Computed values

α-zirconium monosilicide (at a temperature of 300 K) was studied in DFT-r2SCAN, where its frequency below which heat is carried (50%) equals 95 cm-1 and its frequency below which heat is carried (90%) equals 148 cm-1.

Within DFT-r2SCAN, Ca2Ga6Pt [P-3m1] is found to have a field gradient Vzz (Ca) of 1.47 ×10²¹ V/m², a field gradient's asymmetry (Ca) of 0.00, a quadrupole coupling size (Ca) of 1.45 MHz, a highest NQR line (Ca) of 0.310 MHz, a field gradient Vzz (Ga) of -5.64 ×10²¹ V/m² and a field gradient's asymmetry (Ga) of 0.33.

Mn2MoAl [Fm-3m] was studied in DFT-r2SCAN, where its bulk modulus equals 132 GPa.

Within DFT-HSE06, F6LiNaW [C2/c] is found to have a sizes of the largest moments within atomic spheres (W) of 0.93 μB.

Within r2SCAN+rVV10, C12H9O3PSe [R3c] is found to have a field gradient Vzz (Se) of 50.2 ×10²¹ V/m² and a field gradient's asymmetry (Se) of 0.00.

CuNb2Pt9 [P4/mmm] was studied in DFT-r2SCAN, where its formation energy equals -0.55 eV/atom.

Ga2O4Sn [Ama2] was studied in DFT-r2SCAN, where its electrons per atom (filled shells, Ga 4s) equals 0.5, its band centre from the valence band top (filled shells, Ga 4s) equals -6.37 eV, its electrons per atom (filled shells, Ga 4p) equals 0.8, its band centre from the valence band top (filled shells, Ga 4p) equals -4.08 eV, its electrons per atom (filled shells, Sn 5s) equals 1.6 and its band centre from the valence band top (filled shells, Sn 5s) equals -3.51 eV.

F6HoKRb2 [P2_1/c] was studied in DFT-r2SCAN, where its mean phonon frequency (Rb) equals 75 cm-1, its mean phonon frequency (K) equals 151 cm-1, its mean phonon frequency (Ho) equals 138 cm-1 and its mean phonon frequency (F) equals 225 cm-1.

Within r2SCAN+rVV10, Ir(111) on BeO(10−10) (wurtzite structure) (remark: this method failed a lab check: a work of adhesion's change between two substrates) is found to have a work of separation of 0.67 J/m², a work of adhesion (at most twice the metal's surface energy) of 0.67 J/m² and a contact angle of 140 degrees.

NbRhTi2 [P4/mmm] was studied in DFT-r2SCAN, where its unscreened plasma energy of free electrons equals 4.92 eV, its least unscreened plasma energy over polarisations equals 3.43 eV, its lowest plasmon equals 10.76 eV, its plasmonic quality −ε1/ε2 at 633 nm equals 0.21, its sunlight absorbed by an opaque piece equals 36 % and its daylight through a 10 nm film equals 22 %.

Within r2SCAN+rVV10, CuGa2Te4 [P-42m] is found to have a states at the Fermi level per eV per atom of its element (Cu 3d) of 0.46, a states at the Fermi level per eV per atom of its element (Ga 4s) of 0.011, a states at the Fermi level per eV per atom of its element (Ga 4p) of 0.050, a states at the Fermi level per eV per atom of its element (Te 5s) of 0.010 and a states at the Fermi level per eV per atom of its element (Te 5p) of 0.69.

Within DFT-r2SCAN, Ba2Au7Zn12 [P-6] is found to have a mean Bader basin volume (Ba) of 24.8 Å³, a mean Bader basin volume (Au) of 24.2 Å³ and a mean Bader basin volume (Zn) of 14.3 Å³.

Within r2SCAN+U+rVV10, Mn5O12Sn [C2/m] (at a temperature of 600 K) is found to have a lattice thermal conductivity (a) of 27 W/(m K), a lattice thermal conductivity (b) of 26 W/(m K) and a lattice thermal conductivity (c) of 1.7 W/(m K).

V2O5 [C2/m] (temperature: 300) was studied in Boltzmann equation in PET-MAD, on a structure that the potential relaxed and DFT didn't, where its mean lattice thermal conductivity at 300 K by the Boltzmann equation in a learned potential equals 4.54 W/(m K), its lattice thermal conductivity in its best direction at 300 K by the Boltzmann equation in a learned potential equals 7.03 W/(m K), its lattice thermal conductivity in its worst direction at 300 K by the Boltzmann equation in a learned potential equals 1.95 W/(m K), its ratio of the best direction's lattice thermal conductivity to the worst's at 300 K by the Boltzmann equation in a learned potential equals 3.60, its mean lattice thermal conductivity with one isotope of each element at 300 K by the Boltzmann equation in a learned potential equals 4.55 W/(m K) and its mean width of the phonons, as a share of their frequency, at 300 K by the Boltzmann equation in a learned potential equals 3.69 %. Experimentally, V2O5 (Pmmn) has a thermal conductivity of 4.4 W/(m K) (298 K).

BrI [Cmcm] was studied in HSE06+D3, where its lattice constant a equals 7.464 Å, its lattice constant b equals 5.304 Å, its lattice constant c equals 8.497 Å, its density equals 4.084 g/cm³, its mean distance to the nearest neighbour equals 2.713 Å and its shortest distance from Br to its first shell of neighbours equals 2.713 Å. Experimentally, BrI (Cmc21) has a density of 4.4 g/cm³.

Within DFT-r2SCAN, SrMgAgAu [R3m] is found to have a permittivity at 633 nm (ε1) of -11 and a permittivity at 633 nm (ε2) of 8.8.

Within DFT-PBEsol, GeIn2Te [I-42d] (+1.6% biaxial strain parallel to (001)) is found to have a volume of 32.7 Å³/atom.

Ca2SbAs2 [P4/mbm] was studied in r2SCAN+rVV10, where its states at Fermi level with spin-orbit coupling equals 0.28 per eV per atom.

AlGaRb2Te4 [Fddd] was studied in r2SCAN+rVV10, where its calculated least direct gap with spin-orbit coupling equals 1.70 eV.

Ta2C [Pnma] was studied in DFT-r2SCAN, where its rms displacement along one axis at 0 K (Ta) equals 0.025 Å and its rms displacement along one axis at 0 K (C) equals 0.048 Å.

As2S3SiY6 [C2/m] was studied in DFT-r2SCAN, where its interband ε2 (0.5 eV) equals 3.5, its interband ε2 (0.75 eV) equals 1.4, its interband ε2 (1 eV) equals 1.6, its interband ε2 (1.25 eV) equals 2.2, its interband ε2 (1.5 eV) equals 3.4 and its interband ε2 (2 eV) equals 5.8.

Ba3O5V [P4/ncc] was studied in r2SCAN+U, where its gap slope with pressure equals -12.1 meV/GPa, its calculated gap slope with log volume equals 0.77 eV, its calculated least direct gap slope with log volume equals 0.78 eV, its log moment slope with log volume equals 0.07 and its hydrostatic bulk modulus equals 63.9 GPa.

Nb3B4 (001) on top of TiSi2 (111) [Fddd] was studied in r2SCAN+rVV10, where its work of separation equals 3.79 J/m², its shortest distance across equals 2.09 Å and its contact potential equals -0.41 eV.

Within DFT-r2SCAN, the (110) surface plane of B1 scandium(III) nitride (half a plane of ScN termination above ScN) is found to have a tensile surface stress averaged over directions of 0.6 N/m.